DFT results

[the study of adsorption in HSE06+D4 (starting from r2SCAN+rVV10's structures)] stannite Cu2CdSnTe4, (001) face: O adsorption energy (HSE06+D4) = 1.87 eV, S adsorption energy (HSE06+D4) = 0.80 eV, ΔE_O* − ΔE_S* at the HSE06-D4 level = 1.07 eV